According to r²SCAN+rVV10, C7H8N2O [P21] has a distance to the convex hull of 128 meV per atom, an E_coh of 4.94 eV per atom and a ρ_calc of 1.41 g/cm³.
According to r²SCAN+rVV10, C10H17Br2N3 [P21] has a distance to the convex hull of 139 meV per atom, an E_coh of 4.38 eV per atom and a ρ_calc of 1.78 g/cm³.
According to r²SCAN+U+rVV10, BaCu2MnCl8 (barium copper manganese chloride) [C2/m] has a distance to the convex hull of 94 meV per atom and a ρ_calc of 3.28 g/cm³.
At the r²SCAN+rVV10 level, K7TaAs4 (potassium tantalum arsenide) [Pmn21] shows a distance to the convex hull of 0.0 meV per atom, an E_coh of 2.88 eV per atom, a ρ_calc of 3.31 g/cm³ and a ΔEf with SOC of -0.628 eV per atom.
According to r²SCAN+rVV10, KAgZnSe2 (potassium silver zinc selenide) [Cmme] has a distance to the convex hull of 43 meV per atom, an E_coh of 3.03 eV per atom and a ρ_calc of 4.72 g/cm³.
According to r2SCAN, La4NiPd intermetallic [P4/mcc] has a distance to the convex hull of 79 meV per atom, an E_coh of 4.40 eV per atom and a ρ_calc of 7.08 g/cm³.
At the r2SCAN level, BaS2O7 (barium disulfate) [P-1] shows a distance to the convex hull of 14 meV per atom, an E_coh of 4.72 eV per atom and a ρ_calc of 2.74 g/cm³.
At the r2SCAN level, CaTiO3 (calcium titanium oxide) [Cmcm] shows a distance to the convex hull of 12 meV per atom, an E_coh of 6.49 eV per atom and a ρ_calc of 4.04 g/cm³. In experiments on CaTiO3 (orthorhombic phase II, Pnma), the density is 4.1 g/cm³ (298 K).
According to r²SCAN+U, CsBa2PuO6 (cesium barium plutonium oxide) [P21/c] has a distance to the convex hull of 0.0 meV per atom and a ρ_calc of 6.33 g/cm³.
According to r²SCAN+U, Tl-2201 (Tl2201) [I4/mmm] has a distance to the convex hull of 1 meV per atom, a ρ_calc of 7.91 g/cm³ and a ΔEf with SOC of -1.656 eV per atom. Experimentally, it has a density of 8.06 g/cm³.
At the r²SCAN+rVV10 level, C16H18CuN4O12 [P-1] shows a distance to the convex hull of 159 meV per atom, an E_coh of 4.94 eV per atom and a ρ_calc of 1.95 g/cm³.
At the r2SCAN level, Ga2S3 (gallium sesquisulfide) [Imm2] shows a distance to the convex hull of 0.0 meV per atom, an E_coh of 3.72 eV per atom and a ρ_calc of 3.56 g/cm³. Experimentally, Ga2S3 (Cc) has a cohesive energy of 3.92 eV per atom (heats of formation) and a density of 3.7 g/cm³.
According to r²SCAN+U, LiZnNiF6 (lithium zinc nickel fluoride) [P42nm] has a distance to the convex hull of 17 meV per atom and a ρ_calc of 4.32 g/cm³.
According to r2SCAN, NaAuP2 (sodium gold phosphide) [C2/c] has a distance to the convex hull of 0.0 meV per atom, an E_coh of 3.22 eV per atom, a ρ_calc of 5.77 g/cm³ and a ΔEf with SOC of -0.397 eV per atom.
At the r²SCAN+rVV10 level, C32H26N2 [P-1] shows a distance to the convex hull of 190 meV per atom, an E_coh of 5.25 eV per atom and a ρ_calc of 1.30 g/cm³.
According to r²SCAN+rVV10, LiAgPbCl6 (lithium silver lead chloride) [P-31c] has a distance to the convex hull of 38 meV per atom, an E_coh of 2.89 eV per atom, a ρ_calc of 4.18 g/cm³ and a ΔEf with SOC of -1.112 eV per atom.
At the r2SCAN level, AgF6HSr [P-1] shows a distance to the convex hull of 12 meV per atom, an E_coh of 3.69 eV per atom and a ρ_calc of 4.30 g/cm³.
At the r2SCAN level, Na2Ca3Si6O16 [P-1] shows a distance to the convex hull of 1 meV per atom, an E_coh of 6.10 eV per atom and a ρ_calc of 2.74 g/cm³.
According to r²SCAN+rVV10, BrCl5Pb3 [C2/m] has a distance to the convex hull of 88 meV per atom, an E_coh of 3.24 eV per atom, a ρ_calc of 4.83 g/cm³ and a ΔEf with SOC of -1.210 eV per atom.
At the r²SCAN+rVV10 level, Na5AuSe12 (sodium gold selenide) [P21] shows a distance to the convex hull of 0.0 meV per atom, an E_coh of 2.92 eV per atom, a ρ_calc of 4.47 g/cm³ and a ΔEf with SOC of -0.589 eV per atom.
At the r²SCAN+rVV10 level, BaCa3I8 (barium calcium iodide) [R-3m] shows a distance to the convex hull of 43 meV per atom, an E_coh of 3.57 eV per atom, a ρ_calc of 4.07 g/cm³ and a ΔEf with SOC of -1.849 eV per atom.
According to r²SCAN+rVV10, BaBrKSe [P4/mmm] has a distance to the convex hull of 54 meV per atom, an E_coh of 3.97 eV per atom and a ρ_calc of 3.92 g/cm³.
At the r²SCAN+rVV10 level, C8H4O8Pb2 [P-1] shows a distance to the convex hull of 159 meV per atom, an E_coh of 5.37 eV per atom, a ρ_calc of 4.50 g/cm³ and a ΔEf with SOC of -0.796 eV per atom.
At the r2SCAN level, F7GeLa [P21/c] shows a distance to the convex hull of 0.0 meV per atom, an E_coh of 5.04 eV per atom and a ρ_calc of 4.32 g/cm³.